Zr2Al4C5 (space group R-3m, No. 166) by DFT (r2SCAN) → unit cell volume (hexagonal axes, 33 atoms) 396.7 Å³
KSc2Os (space group P4/nmm, No. 129) by DFT (r2SCAN) → unit cell volume 286.4 Å³, number of atoms in the cell 8
Cu3AuLi16 (space group I4/m, No. 87) by r2SCAN+SOC → unit cell volume (Z = 2) 636.3 Å³, volume per atom 15.91 Å³
Cs2PbBi2Te5 (space group R3m, No. 160) by r2SCAN+rVV10 → unit cell volume (hexagonal axes) 1178 Å³, number of formula units Z 3
Mg2Zn5Se7 (space group R3m, No. 160) by DFT (r2SCAN) → unit cell volume (hexagonal axes, 42 atoms) 996.1 Å³
CaZr2Co2 (space group I4/mmm) by HISS → unit cell volume 196.6 Å³, number of atoms in the cell 10, volume per atom 19.66 Å³
ZnTe (space group P6_422, No. 181) by DFT (r2SCAN) → unit cell volume 155.3 Å³, number of formula units Z 3
Sr2Bi2S7 (space group Imma, No. 74) by DFT-PBEsol → unit cell volume 1128 Å³, number of formula units Z 4, volume per atom 25.63 Å³
CaGaSiH (space group P3m1) by MACE-MPA-0 (machine-learned potential) → unit cell volume 67.52 Å³, number of atoms in the cell 4
Sr2ZrTiO6 (space group Fm-3m, No. 225) by DFT (r2SCAN) → unit cell volume 521.2 Å³, number of formula units Z 4
KBiZr2O6 (space group P4/mmm, No. 123) by DFT-PBEsol → unit cell volume (10 atoms) 138.9 Å³, volume per atom 13.89 Å³
Ca3BiI3 (space group Pmmm) by r2SCAN+rVV10 → unit cell volume 258.3 Å³, number of formula units Z 1
Sb3Te5 (space group Cm, No. 8) by r2SCAN+rVV10 → unit cell volume 2622 Å³, number of atoms in the cell 80, volume per atom 32.78 Å³
WRuNi2 (space group I4/mmm, No. 139) by DFT (LDA) → unit cell volume 96.82 Å³, number of formula units Z 2
Ti4CuAl3 (space group P3m1) by hybrid DFT (HSE06) → unit cell volume 129.3 Å³, number of formula units Z 1
BaAuSb (space group P6_3/mmc, No. 194) by DFT (r2SCAN) → unit cell volume 188.0 Å³, number of atoms in the cell 6